{"formula": "SrSO3", "sg": "P21/m", "xc": "r2SCAN", "second-order elastic constant C46 [GPa]": 3.8}
{"formula": "ordered TiSe1.5S0.5", "sg": "Pm, #6", "xc": "r²SCAN+rVV10", "second-order elastic constant C46 [GPa]": -4.0}
{"formula": "double perovskite Sr2CeIrO6", "xc": "r2SCAN", "second-order elastic constant C11 [GPa]": 213, "second-order elastic constant C12 [GPa]": 145, "second-order elastic constant C13 [GPa]": 102, "second-order elastic constant C22 [GPa]": 214, "second-order elastic constant C23 [GPa]": 89.5, "second-order elastic constant C33 [GPa]": 262}
{"formula": "Br4 Rb2 Zn1", "sg": "P21/c, #14", "xc": "r²SCAN+rVV10", "second-order elastic constant C44 [GPa]": 6.5, "second-order elastic constant C55 [GPa]": 4.6, "second-order elastic constant C66 [GPa]": 6.9, "second-order elastic constant C15 [GPa]": 0.9, "second-order elastic constant C25 [GPa]": -1.8, "second-order elastic constant C35 [GPa]": 0.6}
{"formula": "F2 O4 V3", "sg": "Pmn21, #31", "xc": "r²SCAN+U", "second-order elastic constant C11 [GPa]": 350, "second-order elastic constant C12 [GPa]": 138, "second-order elastic constant C13 [GPa]": 130, "second-order elastic constant C22 [GPa]": 257, "second-order elastic constant C23 [GPa]": 170, "second-order elastic constant C33 [GPa]": 242}
{"formula": "In1 Pt4 Sm1", "sg": "F-43m, #216", "xc": "r2SCAN", "second-order elastic constant C11 [GPa]": 229, "second-order elastic constant C12 [GPa]": 147, "second-order elastic constant C44 [GPa]": 71.1}
{"formula": "Ti2AlO", "sg": "P63/mmc", "xc": "r2SCAN", "second-order elastic constant C11 [GPa]": 301, "second-order elastic constant C12 [GPa]": 78.1, "second-order elastic constant C13 [GPa]": 114, "second-order elastic constant C33 [GPa]": 301, "second-order elastic constant C44 [GPa]": 118}
{"formula": "K1 Li1 O1", "sg": "Cmce, #64", "xc": "r2SCAN", "second-order elastic constant C11 [GPa]": 49.2, "second-order elastic constant C12 [GPa]": 7.2, "second-order elastic constant C13 [GPa]": 16.0, "second-order elastic constant C22 [GPa]": 119, "second-order elastic constant C23 [GPa]": 41.3, "second-order elastic constant C33 [GPa]": 102}
{"formula": "LiMnF4·H2O", "sg": "Pnma, #62", "xc": "r²SCAN+U", "second-order elastic constant C11 [GPa]": 75.2, "second-order elastic constant C12 [GPa]": 26.6, "second-order elastic constant C13 [GPa]": 28.6, "second-order elastic constant C22 [GPa]": 130, "second-order elastic constant C23 [GPa]": 37.3, "second-order elastic constant C33 [GPa]": 65.0}
{"formula": "Pd5 Ta1", "sg": "C2/m, #12", "xc": "r2SCAN", "second-order elastic constant C44 [GPa]": 69.6, "second-order elastic constant C55 [GPa]": 64.6, "second-order elastic constant C66 [GPa]": 74.0, "second-order elastic constant C15 [GPa]": 29.9, "second-order elastic constant C25 [GPa]": -38.9, "second-order elastic constant C35 [GPa]": 0.7}
{"formula": "Ba1 In6 Pd1", "sg": "P4/mmm, #123", "xc": "r2SCAN", "second-order elastic constant C11 [GPa]": 85.7, "second-order elastic constant C12 [GPa]": 27.6, "second-order elastic constant C13 [GPa]": 39.2, "second-order elastic constant C33 [GPa]": 93.5, "second-order elastic constant C44 [GPa]": 22.8, "second-order elastic constant C66 [GPa]": 24.1}
{"formula": "Ca8 In1 Pd2", "sg": "C2/m, #12", "xc": "r2SCAN", "remark": "elastically unstable", "second-order elastic constant C46 [GPa]": -0.1}
{"formula": "Al1 Ga2 Zr2", "sg": "Fdd2, #43", "xc": "r2SCAN", "second-order elastic constant C44 [GPa]": 77.6, "second-order elastic constant C55 [GPa]": 83.6, "second-order elastic constant C66 [GPa]": 75.5}
{"formula": "Ag1 In1 Se4 Si1", "sg": "I-4, #82", "xc": "r²SCAN+rVV10", "second-order elastic constant C16 [GPa]": -0.2}
{"formula": "C16H4N4Cl4", "sg": "P-1, #2", "xc": "r²SCAN+rVV10", "second-order elastic constant C45 [GPa]": 4.0, "second-order elastic constant C46 [GPa]": 5.5, "second-order elastic constant C56 [GPa]": 0.3}
{"formula": "Ca3 Nb1 O6", "sg": "R-3, #148", "xc": "r2SCAN", "second-order elastic constant C11 [GPa]": 177, "second-order elastic constant C12 [GPa]": 78.2, "second-order elastic constant C13 [GPa]": 82.8, "second-order elastic constant C33 [GPa]": 143, "second-order elastic constant C44 [GPa]": 30.7, "second-order elastic constant C14 [GPa]": 1.6}